Calculated properties

[r2SCAN] triclinic Ba10Y5Cu15O34 [P-1, #2]: net magnetic moment μ = 0.00 μ_B/atom
[HSE06] orthorhombic Cu2CrS4 [Imma, #74]: calculated band-gap energy = 0.00 eV
[r2SCAN] orthorhombic Bi2TiO5 [Cmc2_1, #36]: NLO coefficient d_powder = 2.77 pm/V, largest second-harmonic generation d coefficient for all-parallel polarisations = 3.27 pm/V, Miller δ = 0.041 pm/V
[r2SCAN] tetragonal LaIrGeP [P4/nmm, #129]: real part of the dielectric constant at a wavelength of 633 nm = 15, dielectric loss factor ε″ at 633 nm wavelength = 9.6
[r2SCAN] orthorhombic magnesium orthosilicate (Mg2SiO4) [Cmc2_1, #36]: frequency of the most intense IR-active phonon = 364 1/cm, intensity of the strongest infrared line = 1546 km/mol, sum of infrared (IR) band intensities = 5365 km/mol, maximum polar-mode LO frequency ω_LO = 931 1/cm
[r2SCAN] tetragonal NbPt9Ga2 [P4/mmm, #123]: reflectivity for light of wavelength 450 nm = 62 %, reflectivity for light of wavelength 550 nm = 62 %, reflectivity for light of wavelength 633 nm = 59 %, reflectivity for light of wavelength 650 nm = 59 %
[r2SCAN] CaScO(BO3) [Pnma]: maximum phonon frequency = 1373 1/cm, highest LO phonon frequency at Γ = 1373 1/cm, ⟨ω_ph⟩ = 469 1/cm, Debye temperature Θ_D based on the mean phonon frequency ⟨ω⟩ = 899 K, widest phononic band gap = 276 1/cm, ZPE = 87.2 meV per atom
[r²SCAN+rVV10] tetragonal ReOF3 [P4_2/mnm, #136]: volume = 12.3 Å3/atom